Calculated properties

formula, space group, system, observed, functional, remark, result
NbRu, P4/mmm, "(100) surface, ending in half a plane of Ru over Nb", -, r²SCAN, -, tensile surface stress τ averaged over in-plane directions 3.6 N/m
Ti₃Ir, "Cmcm, orthorhombic", -, -, HSE, -, electronic density of states near the Fermi level (within about 0.2 eV) 0.362 states/eV per atom
In₅As₄Sb, "R3m, rhombohedral", -, -, PET-MAD-S 1.6 (machine-learned potential), without LO-TO splitting, maximum zone-center phonon frequency (no LO-TO splitting) 224 cm-1
tetragonal BiOCl, P4/nmm, -, "formation enthalpy = -365.3 kJ/mol (E0_1 type, 298 K)", r2SCAN0, -, formation energy from the elements -1.34 eV/atom
Li₃TlI₄, "Cmmm, orthorhombic", -, -, PET-MAD-S 1.6+D3(BJ) (machine-learned potential), -, formation energy from the elements -1.37 eV/atom
GaAl3N2As2, P3m1, on the lattice of GaAl3N2P2, -, r²SCAN, -, lowest zone-center optical phonon frequency (negative if imaginary) 50.31 cm-1
MgSiO3, Pbcn, at 300 K, "MgSiO3 (enstatite, Pbca): thermal conductivity = 4.5 W/(m K) (298 K, average of literature measurements, mostly 20-35 C)", r²SCAN, -, lattice thermal conductivity 5.1 W/m-K; lattice thermal conductivity κl in the absence of isotopic disorder 5.2 W/m-K; κ_lat (grain size 100 nm) 4.3 W/m-K; lattice contribution to the thermal diffusivity 2.0 mm²/s; CV 2.50 MJ/(m³ K); heat-capacity-weighted anharmonic phonon linewidth as a percentage of frequency 1.7
C15 Laves phase BaPd2, Fd-3m, "(110) surface, ending in half a plane of Pd over BaPd", -, r²SCAN, -, vertical relaxation of surface palladium (negative towards the centre of the slab) -0.23 Å
hexagonal CaAgP(0001) on a trigonal TiS₂(0001) substrate, -, -, -, r2SCAN+rVV10 with HSE06 band edges, -, barrier height for holes going from CaAgP to TiS₂ 0.55 eV; barrier height for electrons going from TiS₂ to CaAgP 0.07 eV
BaAl2Ti2O8, P-3, at 600 K, -, r²SCAN, -, lattice thermal conductivity along the a axis 2.4 W/m-K; lattice thermal conductivity along the b axis 2.4 W/m-K; c-axis lattice thermal conductivity 1.4 W/m-K
Au₂Ag₂SnSb, "I4mm, tetragonal", on the lattice of Au2Cu2SnSb, -, r²SCAN, -, lowest zone-center optical phonon frequency (negative if imaginary) 47.56 cm-1
Ni₂Ga₂Al, "P3̄m1, trigonal", -0.5% biaxial strain in the (0001) plane, -, r²SCAN, without LO-TO splitting, maximum zone-center phonon frequency (no LO-TO splitting) 369 cm-1
potassium bromoplatinate, "P4/mnc, tetragonal", "+2.25% biaxial strain in the (001) plane, other dimensions held", -, HSE06@PBE, -, computed Eg^dir 2.431 eV
Th₃Bi₄, "I4̄3d, cubic", -, -, HSE, -, computed direct gap Eg^dir 0.56 eV; computed band gap in the presence of spin-orbit coupling 0.00 eV
Mg₂HgSnSe₄, "Pmm2, orthorhombic", -, -, HSE, doubtful: it includes the strain energy of another functional's geometry, formation energy from the elements -0.78 eV/atom
C₁₂H₁₁I₂N₂ORh, "P1̄, triclinic", -, -, r2SCAN+rVV10, -, zz component of the Rh electric-field-gradient tensor in its principal axis system 6.76 ×10²¹ V/m²; η of the EFG at Rh 0.10; zz component of the O electric-field-gradient tensor in its principal axis system -0.97 ×10²¹ V/m²; η of the EFG at O 0.57; modulus of the oxygen nuclear quadrupole coupling e²Qq/h 0.601 MHz; highest ν_NQR(O) 0.171 MHz
BaScS₂F, "P4/mmm, tetragonal", at 600 K, -, r²SCAN, -, frequency at which the normalised accumulated lattice thermal conductivity for 100 nm crystallites reaches 50% 170 cm-1; frequency at which the normalised accumulated lattice thermal conductivity for 100 nm crystallites reaches 90% 294 cm-1
Ca₂PtGe₃, "Fmmm, orthorhombic", -, -, r²SCAN, -, R(450 nm) 42 %; R(550 nm) 45 %; R(633 nm) 38 %; R(650 nm) 37 %
W₄O₁₀(PO₄), "P2₁2₁2₁, orthorhombic", "(010) surface plane, outermost layer WO₅ (out of W₃O₉), subsurface W₂O₁₀P₂ and, on the other side, outermost layer W₂O₄ (out of W₃O₉), subsurface W₃O₉ and W₂O₁₀P₂", -, r²SCAN, -, mean specific surface energy 1.82 J/m2; isotropic part of the mean tensile surface stress -1.7 N/m
HfMoN₂, "Pnma, orthorhombic", -, -, r²SCAN, -, elastic stiffness constant C44 188 GPa; elastic stiffness constant C55 150 GPa; elastic stiffness constant C66 176 GPa
Gd₃Sc₅O₁₂, "Ia3̄d, cubic", -, -, r²SCAN, -, energy separation to the next valence band of the same spin 0.00 eV
TlZn₂NpBr₈, "R3̄, rhombohedral", -, -, r2SCAN+rVV10, -, computed direct gap Eg^dir 1.93 eV; computed band gap in the presence of spin-orbit coupling 1.87 eV
Fe₃Ni₄Pt, "Pmma, orthorhombic", -, -, r²SCAN, -, μ_0M_s 1.50 T; spin polarisation at the Fermi level -45 %
Ti₄GaPN₂, "P6̄m2, hexagonal", -, -, r²SCAN, -, wavelength of the reflectance dip 700 nm; dip reflectivity R_dip 51 %